Computed values

With LAK, we obtain for TiTa<sub>3</sub> in Cmcm an electronic density of states near the Fermi level (within about 0.2 eV) of 1.452 states/eV per atom. Calculations on CoNi<sub>3</sub> in R-3m with HISS yield an electronic density of states near the Fermi level (within about 0.2 eV) of 0.281 states/eV per atom, a spin polarization ratio near the Fermi energy of -26.21 % and a maximum atom-resolved spin moment of 1.991 μB. Experimentally, CoNi3 (Fm-3m) has an ordered moment of 1.9 μB (for Co, neutron diffraction). With r2SCAN+D3(BJ)+SOC, we obtain for Cs2RbWF6 in Fm-3m an electronic density of states near the Fermi level (within about 0.2 eV) of 1.077 states/eV per atom. With DFT-PBEsol, we obtain for Ti<sub>4</sub>IrAu in P4/mmm an electronic density of states near the Fermi level (within about 0.2 eV) of 0.499 states/eV per atom, an isotropic shear modulus μ (Hill approximation) of 73.21 GPa, a VRH Young's modulus of 191.8 GPa, an elastic stiffness c11 of 276.3 GPa, an elastic stiffness c12 of 106.1 GPa and an elastic stiffness c13 of 143.6 GPa. Calculations on Hf<sub>6</sub>Al<sub>2</sub>PN in C2/m (fixed Ti<sub>6</sub>Al<sub>2</sub>PN cell) with DFT-r2SCAN yield an electronic density of states near the Fermi level (within about 0.2 eV) of 0.425 states/eV per atom. Calculations on Zr<sub>3</sub>NiO in Cmcm (+0.5% strain applied along the [100] axis) with EV93 yield an electronic density of states near the Fermi level (within about 0.2 eV) of 0.711 states/eV per atom. Calculations on NbLi<sub>7</sub> in Fm-3m with HISS (remark: doubtful: a missing or small moment may come from starting with too little spin, or none) yield an electronic density of states near the Fermi level (within about 0.2 eV) of 0.930 states/eV per atom. With DFT-PBEsol, we obtain for LiMgAl<sub>4</sub> in F-43m (remark: doubtful) an electronic density of states near the Fermi level (within about 0.2 eV) of 0.567 states/eV per atom.